Computed values

Within r2SCAN+rVV10, SrCaAu2Sb2 in P-3m1 is found to have a convex hull distance ΔE_hull of 2 meV atom⁻¹, an E_coh per atom of 3.85 eV atom⁻¹, a density of states at the Fermi energy of 0.04 per eV per atom, an unrenormalized Sommerfeld coefficient γ0 of 0.54 mJ/(mol K²), a density ρ of 8.04 g cm⁻³ and an E_form (SOC) of -0.958 eV atom⁻¹.
ZnAuRhSc in F-43m, #216 was studied in DFT-r2SCAN, where its convex hull distance ΔE_hull equals 116 meV atom⁻¹, its E_coh per atom equals 4.25 eV atom⁻¹, its density of states at the Fermi energy equals 0.55 per eV per atom, its unrenormalized Sommerfeld coefficient γ0 equals 5.20 mJ/(mol K²), its density ρ equals 10.64 g cm⁻³ and its E_form (SOC) equals -0.673 eV atom⁻¹.
ZnCo2C in R-3m, #166 was studied in DFT-r2SCAN, where its convex hull distance ΔE_hull equals 194 meV atom⁻¹, its E_coh per atom equals 4.47 eV atom⁻¹, its density of states at the Fermi energy equals 0.37 per eV per atom, its unrenormalized Sommerfeld coefficient γ0 equals 3.52 mJ/(mol K²) and its density ρ equals 7.97 g cm⁻³.
Ni2P in P-62m, #189 was studied in DFT-r2SCAN, where its convex hull distance ΔE_hull equals 33 meV atom⁻¹, its E_coh per atom equals 4.72 eV atom⁻¹, its density of states at the Fermi energy equals 0.64 per eV per atom, its unrenormalized Sommerfeld coefficient γ0 equals 4.53 mJ/(mol K²) and its density ρ equals 7.54 g cm⁻³. In the lab, it shows a density of 7.2 g/cm³ (pycnometry).